At the r²SCAN+rVV10 level, Nb₃I₇Br in #8 shows an E_exf per unit area of 16.4 meV/Å^2, an energy of exfoliation of 74 meV/atom and an E_exf (lower-energy stacking) of 16.7 meV/Å^2.